First-principles data

Crystal, Space group, Method, Result
tetragonal Ca2NiRhGe2, "P-4m2, No. 115", r2SCAN, ΔE_hull 52 meV per atom; cohesive energy 4.33 eV/atom; Fermi-level density of states 0.57 per eV per atom; unrenormalised electronic heat capacity coefficient 8.10 mJ/(mol K²); calculated density 5.44 g/cm3
rhombohedral LaLu2N3, "R-3m, No. 166", "PET-MAD, harmonic, on a structure that the potential relaxed and DFT didn't", edge ratio ν_high/ν_low of the lowest-lying vibrational band gap predicted by an ML potential (1 for a gapless spectrum) 1.21; EZP (ML potential) 50.9 meV per atom; vibrational contribution to the entropy at T = 298 K (ML potential) 148.2 J/(mol K)
tetragonal SrZnBi2, "I4/mmm, No. 139", r²SCAN+rVV10, ΔE_hull 18 meV per atom; cohesive energy 2.72 eV/atom; Fermi-level density of states 0.16 per eV per atom; unrenormalised electronic heat capacity coefficient 1.48 mJ/(mol K²); calculated density 8.10 g/cm3; ΔEf with SOC -0.530 eV/atom
orthorhombic NbIrSi, "Pnma, No. 62", PBEsol+DMFT, Sommerfeld constant 1.698 mJ/(mol K²)